r2SCAN+rVV10 predicts that cubic indium arsenide (110)/tetragonal Ca4Sb2O(001) has an interfacial work of separation of 0.47 J m⁻², a minimum atom–atom distance between film and substrate of 2.83 angstrom and an interface dipole Δ of 0.75 eV. r2SCAN+rVV10 gives cubic gallium nitride (110)/hexagonal lithium peroxide (10-12), coincidence cell 2 an interfacial work of separation of 2.10 J m⁻², a minimum atom–atom distance between film and substrate of 1.92 angstrom and an interface dipole Δ of 1.44 eV. r2SCAN+rVV10 predicts that Pb(111) on La2SiO5(100) (X1 oxyorthosilicate structure) (remark: this method failed a lab check: a work of adhesion's change between two substrates) has an interfacial work of separation of 0.610 J m⁻², a metal–substrate work of adhesion W_a (not exceeding 2σ_metal) of 0.605 J m⁻² and an equilibrium contact angle of 72.5 degrees. r2SCAN+rVV10 predicts that trigonal platinum diselenide (0001)/hexagonal InGaO3(0001) (remark: this method failed a lab check: work of separation) has an interfacial work of separation of 0.32 J m⁻². r2SCAN+rVV10 gives trigonal GST(0001)/zinc-blende aluminum antimonide (111)B an interfacial work of separation of 0.47 J m⁻², a minimum atom–atom distance between film and substrate of 2.68 angstrom and an interface dipole Δ of -0.27 eV. r2SCAN+rVV10 gives cubic iron(100)/rock-salt magnesium oxide (100) (remark: this method failed a lab check: work of separation) an interfacial work of separation of 2.01 J m⁻². r2SCAN+rVV10 predicts that orthorhombic SrCaSi(001)/palmierite-type strontium orthovanadate (0001) has an interfacial work of separation of 0.91 J m⁻², a minimum atom–atom distance between film and substrate of 2.23 angstrom and an interface dipole Δ of 2.08 eV. r2SCAN+rVV10 predicts that F-43m BeTe(110) on I-42d CdSiAs2(110), fit 3 has an interfacial work of separation of 0.41 J m⁻², a d_min across the interface of 2.20 angstrom and an interface dipole Δ of -0.07 eV.